First-principles data

| crystal | space group | theory | SC gap with 4f magnetism ignored [meV] | superconducting penetration depth λL (4f moments omitted) [nm] | coherence length ξ neglecting 4f moments [nm] | phonon-enhanced Sommerfeld coefficient [mJ/(K² mol of formula units)] | density of states at the Fermi level for both spins [per eV per atom] | Drude plasma energy [eV] |
|---|---|---|---|---|---|---|---|---|
| TmPtIn | P-62m, no. 189 | r²SCAN | 0.14 | 60 | 440 | 7.4 | 0.69 | 4.0 |